We ran r2SCAN on Ba2SrAl2Sn2 [Immm, no. 71] (remark: metallic, and in good metals electrons carry most of the heat) and found that its bulk/shear modulus ratio is 1.54, its longitudinal sound velocity is 3.74 km/s, its v_t is 2.20 km/s, its Debye velocity is 2.44 km/s, its θ_Debye is 223 K and its amorphous limit of the lattice thermal conductivity is 0.43 W/m-K.